hexagonal MgNi3B2 (P6422) / r²SCAN / cell volume 176.6 Å³ / number of atoms in the cell 18 / volume per atom 9.810 Å³